Simulation summary

K₂SrPbBr₆ (space group P2₁/c)
functional: r2SCAN+rVV10
volume: 35 Å³ per atom

YIrGa₄ (space group Pmma)
functional: r2SCAN
n(Y 4d) per atom summed over filled states: 2.1
centre of gravity of the occupied Y 4d states with respect to the Fermi energy: -3.14 eV
n(Ir 5d) per atom summed over filled states: 8.0
centre of gravity of the occupied Ir 5d states with respect to the Fermi energy: -3.91 eV
n(Ga 4s) per atom summed over filled states: 1.0
centre of gravity of the occupied Ga 4s states with respect to the Fermi energy: -7.32 eV

Bi4CoFe3O12 (space group P1)
functional: r2SCAN+U
formation energy per atom: -1.5 eV per atom

CsGdZnTe₃ (space group Cmcm), at 300 K
functional: r2SCAN+rVV10
third-order force as a percentage of the second-order force for classical thermal displacements: 22
percentage share of four-phonon interactions in the scattering of heat-conducting phonons: 12
Wigner coherence term as a percentage of total κL: 7

Ca3Fe3SbSi2O14 (space group P321), (10-10) surface, ending in O over Ca, from the bulk band edges
functional: r2SCAN+U
surface electron affinity (EA): 4.6 eV

MgCdO₂ (space group R-3m), chlorine atom occupying an oxygen lattice site
functional: HSE06
(+1/0) level relative to the valence band maximum: 2.92 eV
(+1/0) level's depth below the conduction band minimum: 0.02 eV

KAgTl2O2 (space group Cm)
functional: PBEsol
frequency of the lowest Γ-point optical mode (negative values denote imaginary frequencies): 45.06 1/cm

Mg₃HgS₄ (space group P-43m)
functional: r2SCAN
piezoelectric stress coefficient e33 maximized over crystal orientation: 0.40 C/m2
longitudinal d_max: 7.0 pC/N
maximum shear piezoelectric charge constant: 12.1 pC/N
hydrostatic piezoelectric strain coefficient (magnitude): 0.0 pC/N
maximum longitudinal piezoelectric voltage coefficient: 87.7 mV m/N
maximum k_t²: 2.1 %

Ca3Cr2Si3O12 (space group Ia-3d)
functional: r2SCAN+U
bulk modulus K: 161 GPa
expt.: bulk modulus = 165.2 GPa (uvarovite)

Ca2Ta2O7 (space group Cmcm)
functional: r2SCAN
bulk-to-shear modulus ratio: 2.00
longitudinal wave speed cL: 6.33 km s⁻¹
transverse sound velocity: 3.47 km s⁻¹
Debye velocity: 3.87 km s⁻¹
Debye temperature: 485 K
minimum lattice thermal conductivity κ_min: 1.3 W m-1 K-1

La3Pd4As4 (space group Immm)
functional: r2SCAN
stiffness matrix element C11: 148 GPa
stiffness matrix element C12: 53.9 GPa
stiffness matrix element C13: 69.9 GPa
stiffness matrix element C22: 173 GPa
stiffness matrix element C23: 89.1 GPa
stiffness matrix element C33: 175 GPa

Pu2Pt2Sn (space group P4/mbm)
functional: r2SCAN
N(EF): 1.18 per eV per atom

LiRhS₂ (space group P-3m1), at 600 K
functional: r2SCAN
lattice thermal conductivity κL: 4.5 W m-1 K-1
isotopically pure lattice thermal conductivity: 4.5 W m-1 K-1
κ_lat (grain size 100 nm): 3.8 W m-1 K-1
lattice contribution to the thermal diffusivity: 1.8 mm²/s
isochoric heat capacity per unit volume: 2.55 MJ/(m³ K)
heat-capacity-weighted relative anharmonic linewidth (% of phonon frequency): 6.8

SrSnVO5 (space group C2/c)
functional: r2SCAN+U
ΔE to next VB (same spin): 2.21 eV

CuCoIn₂Se₅ (space group Pm)
functional: r2SCAN+rVV10
maximum magnetic moment on an individual atom: 2.28 Bohr magnetons
magnetisation μ0M: 0.00 T
absolute value of the spin polarization at EF: 9 %
energy of the lowest non-ferromagnetic order relative to the ferromagnetic state: -90 meV per magnetic atom

RbAg₃Te₂ (space group P-3m1), -0.8% biaxial strain in the (0001) plane
functional: r2SCAN+D4
frequency of the lowest Γ-point optical mode (negative values denote imaginary frequencies): 29.73 1/cm
⟨ε∞⟩: 5.383
zero-frequency electronic refractive index (directional average): 2.320
Δn (ne − no): -0.136